Simulation summary

At the r2SCAN level, Ta2Ge [I4/mcm] shows a colour CIELAB (L*) of 77, a colour CIELAB (a*) of -1, a colour CIELAB (b*) of 1 and a colour CIELAB (C*) of 1.

At the r2SCAN level, PdSn3 [Cmcm] shows a colour CIELAB (L*) of 88, a colour CIELAB (a*) of 0.00, a colour CIELAB (b*) of 1 and a colour CIELAB (C*) of 1.

According to r2SCAN, ordered CaGa0.25Al0.75 [Pmm2, No. 25] has a colour CIELAB (L*) of 80, a colour CIELAB (a*) of 2, a colour CIELAB (b*) of 3 and a colour CIELAB (C*) of 4.

At the r2SCAN level, V6InGe [Pm-3, No. 200] shows a colour CIELAB (L*) of 80, a colour CIELAB (a*) of -2, a colour CIELAB (b*) of 1 and a colour CIELAB (C*) of 2.

According to r2SCAN, InAs3 [R-3m, No. 166] has a colour CIELAB (L*) of 76, a colour CIELAB (a*) of 2, a colour CIELAB (b*) of 1 and a colour CIELAB (C*) of 2.

According to r2SCAN, Y5Sc4 [P63/mcm, No. 193] has a colour CIELAB (L*) of 79, a colour CIELAB (a*) of -1, a colour CIELAB (b*) of 0.00 and a colour CIELAB (C*) of 1.

At the r2SCAN level, Sc2Zn [Cmcm] shows a colour CIELAB (L*) of 76, a colour CIELAB (a*) of 1, a colour CIELAB (b*) of -2 and a colour CIELAB (C*) of 2.

At the r2SCAN level, Cu3Ga4 [C2/m, No. 12] shows a colour CIELAB (L*) of 88, a colour CIELAB (a*) of -1, a colour CIELAB (b*) of -3 and a colour CIELAB (C*) of 3.